When cubic TiTa$_3$C$_4$ in Pm$\bar{3}$m, #221 is calculated with r²SCAN, the volume of the unit cell (8 atoms) is 87.12 Å³.